Interstitial N in In2(CN2)3 [R-3c] was studied in r²SCAN with HSE06 band edges (remark: further charges may be stable), where its (2+/3+) triple donor level below the conduction band equals 3.01 eV, its (+/2+) double donor level above the valence band equals 0.84 eV, its (+/2+) double donor level below the conduction band equals 2.53 eV, its (0/+) donor level above the valence band equals 0.93 eV and its (0/+) donor level below the conduction band equals 2.44 eV. Within r²SCAN with HSE06 band edges, O-site Cl in rock-salt SrO (remark: further charges may be stable) is found to have a (0/+) donor level below the conduction band of 0.02 eV. Gd on Ca's site in BaCa5Te6 [C2/m] (site 4h at 0 0.16 0.5) was studied in r²SCAN+rVV10 with HSE06 band edges (remark: further charges may be stable; 4f levels left out), where its (0/+) donor level below the conduction band equals 0.04 eV. Within r²SCAN with HSE06 band edges, a Mg monovacancy in LiNbO3-type MgTiO3 is found to have a (2+/3+) triple donor level below the conduction band of 4.19 eV and a (+/2+) double donor level below the conduction band of 4.03 eV. Sn-site Ni in Tb3CuSnS7 [P63, No. 173] was studied in HSE06 (remark: 4f levels left out), where its (−/0) acceptor level below the conduction band equals 2.53 eV, its (2−/−) double acceptor level above the valence band equals 0.77 eV, its (2−/−) double acceptor level below the conduction band equals 1.79 eV, its (4−/2−) transition level above the valence band equals 2.46 eV and its (4−/2−) transition level below the conduction band equals 0.11 eV. O vacancy in fergusonite LaNbO4 [C2/c] (site 8f at 0.15 0.29 0.66) was studied in HSE06 (remark: further charges may be stable), where its (+/2+) double donor level below the conduction band equals 1.58 eV, its (0/+) donor level above the valence band equals 3.86 eV and its (0/+) donor level below the conduction band equals 1.51 eV. An O interstitial in Cd3(AsO4)2 [P21/c, No. 14] was studied in r²SCAN with HSE06 band edges, where its (+/2+) double donor level below the conduction band equals 3.00 eV, its (0/+) donor level above the valence band equals 1.06 eV, its (0/+) donor level below the conduction band equals 2.44 eV, its (2−/−) double acceptor level above the valence band equals 2.39 eV and its (2−/−) double acceptor level below the conduction band equals 1.11 eV. Within r²SCAN with HSE06 band edges, Li-site Ni in α-LiAlSi2O6 (remark: further charges may be stable) is found to have a (+/2+) double donor level below the conduction band of 7.24 eV, a (0/+) donor level above the valence band of 4.56 eV, a (0/+) donor level below the conduction band of 2.99 eV, a (−/0) acceptor level above the valence band of 6.13 eV and a (−/0) acceptor level below the conduction band of 1.41 eV. Within HSE06, a S-on-Ga antisite in Cu2GaBS4 [I-4, No. 82] is found to have a (0/+) donor level below the conduction band of 2.83 eV, a (−/0) acceptor level above the valence band of 0.86 eV, a (−/0) acceptor level below the conduction band of 2.22 eV, a (2−/−) double acceptor level above the valence band of 1.85 eV and a (2−/−) double acceptor level below the conduction band of 1.23 eV. An O interstitial in orthorhombic BaSi2O5 was studied in r²SCAN with HSE06 band edges, where its (+/2+) double donor level below the conduction band equals 6.41 eV, its (0/+) donor level above the valence band equals 1.28 eV, its (0/+) donor level below the conduction band equals 5.32 eV, its (−/0) acceptor level above the valence band equals 3.06 eV and its (−/0) acceptor level below the conduction band equals 3.55 eV. O-site C in epsilon-Ag2V4O11 (4i Wyckoff site with reduced coordinates (0.32, 0, 0.36)) was studied in DD-RSH-CAM, where its (3+/4+) transition level below the conduction band equals 2.02 eV. Ce on Na's site in Na3SbO3 [I-43m] was studied in r²SCAN with HSE06 band edges, where its (2+/3+) triple donor level below the conduction band equals 3.80 eV, its (+/2+) double donor level above the valence band equals 2.08 eV, its (+/2+) double donor level below the conduction band equals 2.01 eV, its (0/+) donor level above the valence band equals 2.35 eV and its (0/+) donor level below the conduction band equals 1.74 eV.